Calculated properties

Ca3MnN3 (P63/m)
functional: r²SCAN
volumetric mass density: 3.25 g/cm3
decomposition energy (negative if stable): 24 meV/atom
E_coh: 4.43 eV/atom

ZrCoH3 (Cmcm)
functional: r²SCAN
volumetric mass density: 6.37 g/cm3
decomposition energy (negative if stable): -62 meV/atom
E_coh: 3.93 eV/atom
D(E_F): 0.20 per eV per atom
experiment: density 6.5 g/cm³

monoclinic Ni2P3S (Pm)
functional: r²SCAN
volumetric mass density: 4.76 g/cm3
decomposition energy (negative if stable): 34 meV/atom
E_coh: 4.15 eV/atom
D(E_F): 0.42 per eV per atom

CsSrBr3 (Cmcm)
functional: r2SCAN+rVV10
volumetric mass density: 4.02 g/cm3
E_coh: 3.72 eV/atom

cubic IrCu6Ga (Fm-3m)
functional: r²SCAN
volumetric mass density: 10.91 g/cm3
decomposition energy (negative if stable): 99 meV/atom
E_coh: 4.18 eV/atom
D(E_F): 0.33 per eV per atom

tetragonal TbFe2H2 (I-4)
functional: GGA-PBE
volumetric mass density: 8.20 g/cm3
decomposition energy (negative if stable): 262 meV/atom
D(E_F): 0.68 per eV per atom

elpasolite dipotassium sodium hexafluoroaluminate
functional: r²SCAN
volumetric mass density: 3.05 g/cm3
decomposition energy (negative if stable): -47 meV/atom
E_coh: 4.64 eV/atom
experiment: density 3.002 g/cm³ (elpasolite, calculated from X-ray cell)

trigonal cesium hexafluoroplatinate(IV) (Cs2PtF6) (P-3m1)
functional: r²SCAN
volumetric mass density: 5.67 g/cm3
decomposition energy (negative if stable): -70 meV/atom
E_coh: 3.77 eV/atom

tetragonal LiAg2VO4 (I-42m)
functional: r²SCAN
volumetric mass density: 5.33 g/cm3
decomposition energy (negative if stable): 30 meV/atom
E_coh: 4.58 eV/atom

alpha-MoCl3 (C2/m)
functional: r2SCAN+U+rVV10
volumetric mass density: 3.45 g/cm3
decomposition energy (negative if stable): -314 meV/atom
experiment: density 3.74 g/cm³ (α)

tetragonal trinickel phosphide (Ni3P) (I-4)
functional: r²SCAN
volumetric mass density: 8.08 g/cm3
decomposition energy (negative if stable): -16 meV/atom
E_coh: 4.77 eV/atom
D(E_F): 0.53 per eV per atom
experiment: density 7.7 g/cm³ (Fe3P type, 298 K)

tetragonal KAl(CN2)2 (I4_1/acd)
functional: r²SCAN
volumetric mass density: 2.09 g/cm3
decomposition energy (negative if stable): -16 meV/atom
E_coh: 5.47 eV/atom